Computed values

[r2SCAN+rVV10] trigonal SnGeSe3 (P-31m): unit cell volume (10 atoms) = 260.0 Å³
[DFT (PBE)] monoclinic Al2Ta4O13 (C2/m): unit cell volume (38 atoms) = 490.2 Å³
[hybrid DFT (HSE06)] trigonal CoFe (P-3m1): unit cell volume (12 atoms) = 142.1 Å³, volume per atom = 11.84 Å³
[r2SCAN+U] monoclinic Cs2Cr(SO4)2·6H2O (P21/c): unit cell volume (62 atoms) = 745.2 Å³
[rVV10] monoclinic Bi2STeI2 (Pm): unit cell volume (6 atoms) = 222.4 Å³
[SOGGA] orthorhombic LiGaS2 (Pmn21): unit cell volume (8 atoms) = 157.5 Å³
[r2SCAN+rVV10] monoclinic TlZnMoO4(OH) (P21/c): unit cell volume (36 atoms) = 553.3 Å³, volume per atom = 15.37 Å³
[r2SCAN+rVV10] tetragonal PbGaI5 (I-4): unit cell volume (14 atoms) = 577.8 Å³
[r2SCAN+rVV10] HBr2 (P-1): unit cell volume (Z = 2) = 148.7 Å³, volume per atom = 24.79 Å³
[PBEsol+U] tetragonal Ag2TiMoO6 (P4/mmm): unit cell volume (Z = 1) = 117.5 Å³, volume per atom = 11.75 Å³
[r2SCAN+rVV10] triclinic C32H32Br2N4Pd (P-1): unit cell volume (Z = 1) = 734.1 Å³, volume per atom = 10.34 Å³
[PET-OMat-S (machine-learned potential)] monoclinic Ba2AgSn2 (C2/m): unit cell volume = 693.2 Å³, number of atoms in the cell = 20